Simulation summary

| Crystal | Space group | System | Theory | Remark | Result |
|---|---|---|---|---|---|
| ScAu | P21/m | - | r²SCAN | - | width of hyperbolic range 0.00 eV; mean interband ε2 from 800 to 2500 nm 40 |
| CdF2(111)–Rh(111) interface | - | - | r2SCAN+rVV10 | this method failed a lab check: a work of adhesion's change between two substrates | work of separation 0.96 J/m²; work of adhesion (at most twice the metal's surface energy) 0.96 J/m²; contact angle 130 degrees |
| C6H8N2 | P21/c | - | HSE06 | - | theoretical least direct gap 4.22 eV; theoretical band gap with spin-orbit coupling 4.01 eV |
| BeRbAsO4 | Pna21 | - | r²SCAN | - | electron density of states mass 0.51 m_e; effective density of conduction states at 300 K 9.1e+18 per cm³; distance to the next conduction band 1.23 eV; hole mass 3.7 m_e; hole density of states mass 4.2 m_e; effective density of valence states at 300 K 2.2e+20 per cm³ |
| PdCoCuO4 | Imma | - | r2SCAN+U | - | gap slope with pressure 4.9 meV/GPa; theoretical gap slope with log volume -0.95 eV; theoretical least direct gap slope with log volume -1.50 eV; hydrostatic bulk modulus 194 GPa |
| Lu4Zr3O12 | P-1 | holes | r2SCAN + spin-orbit coupling | The holes are so heavy that they may hop rather than move in bands, which the calculation assumes | Seebeck coefficient at 300 K (doping 1e+18 per cm³) 763 μV/K; Seebeck coefficient at 300 K (doping 1e+19 per cm³) 565 μV/K; Seebeck coefficient at 300 K (doping 1e+20 per cm³) 366 μV/K; Seebeck coefficient at 300 K (doping 1e+21 per cm³) 168 μV/K |
| CoZnP2O7 | P-1 | - | r2SCAN+U | - | Neel temperature 7.2 K; mean field temperature 11 K; Curie Weiss temperature -4.3 K; magnon bandwidth 2.6 meV; fastest magnon speed 0.91 km/s; slowest magnon speed 0.37 km/s |
| dipotassium monoxide | Pnma | - | r2SCAN+D4 | - | lowest optical phonon at the zone centre (negative if imaginary) 68.28 cm⁻¹; mean electronic relative permittivity 3.021; long-wavelength refractive index (mean over directions) 1.738 |
| ZrMnCuS4 | Imma | evaluated at temperature T = 300 K | r²SCAN | metallic, and in good metals electrons carry most of the heat; the lattice part leaves out scattering by electrons, so may be too high | lattice thermal conductivity 3.0 W/(m K); isotopically pure lattice thermal conductivity 3.0 W/(m K); lattice thermal conductivity in 100 nm grains 1.9 W/(m K); lattice thermal diffusivity 1.5 mm²/s; isochoric heat capacity 1.98 MJ/(m³ K); heat capacity weighted anharmonic linewidth percent of frequency 4.3 |
| NpLaTl2S4 | P2/m | - | r2SCAN+rVV10 | - | mean electron mass 2.70 m_e |
| V3W4Mo4 | C2/m | - | r²SCAN | - | nearest neighbours (Mo–Mo) 2.67 Å; nearest neighbours (V–Mo) 2.67 Å; nearest neighbours (V–W) 2.67 Å; nearest neighbours (W–Mo) 2.67 Å |
| IrBa2O4 | I4/mmm | (110)-plane biaxial strain: +1% | PET-MAD-S 1.6 (machine-learned potential) | - | lowest optical phonon at the zone centre (negative if imaginary) 93.37 cm⁻¹ |
| delta-AuSn | P63/mmc | (10-10) surface | r²SCAN | - | work function 4.32 eV |
| Ga7Pd4Ca3 | C2/m | - | r²SCAN | - | reflectance (450 nm) 62 %; reflectance (550 nm) 67 %; reflectance (633 nm) 67 %; reflectance (650 nm) 66 % |
| Al2PtPd9 | P4/mmm | - | r²SCAN | - | field gradient Vzz (Al) -0.20 ×10²¹ V/m²; field gradient's asymmetry (Al) 0.00; quadrupole coupling size (Al) 0.709 MHz; highest NQR line (Al) 0.213 MHz |
| SnGeBi2Te5 | R3m | uniaxial strain ∥ [1-100]: +2.4%, transverse dimensions constant | rVV10 | - | lowest optical phonon at the zone centre (negative if imaginary) 19.98 cm⁻¹ |